Task: estimate the mTASK result for LiNbO3-type MgTiO₃ (R3c).
Answer: harmonic average of the effective mass of holes over crystal directions 2.095 m0